DFT results

At the r²SCAN+U level, NiO4V (C2/m, no. 12) shows a magnitude of e²qQ/h at the V site of 3.91 MHz and a highest V NQR frequency of 0.828 MHz.

At the r2SCAN meta-GGA level, BiGaY4 (C2/c, no. 15) shows a magnitude of e²qQ/h at the Bi site of 217 MHz and a highest Bi NQR frequency of 34.8 MHz.

According to r2SCAN meta-GGA, Ti2MoIn (P4/mmm) has a magnitude of e²qQ/h at the Mo site of 5.69 MHz, a highest Mo NQR frequency of 1.71 MHz, an electric field gradient V_zz at In of -7.40 ×10²¹ V/m², a η of the EFG at In of 0.00, a magnitude of e²qQ/h at the In site of 138 MHz and a highest In NQR frequency of 23.0 MHz.

At the r²SCAN+U level, BaCrF6Rb (Imma, no. 74) shows a magnitude of e²qQ/h at the Ba site of 60.5 MHz, a highest Ba NQR frequency of 30.8 MHz, an electric field gradient V_zz at Cr of 7.30 ×10²¹ V/m², a η of the EFG at Cr of 0.00, a magnitude of e²qQ/h at the Cr site of 26.5 MHz and a highest Cr NQR frequency of 13.2 MHz.

At the r2SCAN meta-GGA level, AsLaNRu2 (Cmcm, no. 63) shows a magnitude of e²qQ/h at the Ru site of 37.3 MHz, a highest Ru NQR frequency of 11.1 MHz, an electric field gradient V_zz at As of 0.52 ×10²¹ V/m², a η of the EFG at As of 0.51, a magnitude of e²qQ/h at the As site of 3.88 MHz and a highest As NQR frequency of 2.02 MHz.

According to r2SCAN meta-GGA, MgPdTi (P4/nmm, no. 129) has a magnitude of e²qQ/h at the Ti site of 5.28 MHz, a highest Ti NQR frequency of 1.13 MHz, an electric field gradient V_zz at Pd of -4.43 ×10²¹ V/m², a η of the EFG at Pd of 0.00, a magnitude of e²qQ/h at the Pd site of 70.8 MHz and a highest Pd NQR frequency of 21.2 MHz.

At the r2SCAN meta-GGA level, ordered AuIn0.5Al0.5 (P2_1/m, no. 11) shows a magnitude of e²qQ/h at the Al site of 5.43 MHz and a highest Al NQR frequency of 1.48 MHz.

According to r2SCAN meta-GGA, Lu-123 (Ba2Cu3LuO7) has a magnitude of e²qQ/h at the Lu site of 290 MHz and a highest Lu NQR frequency of 60.4 MHz.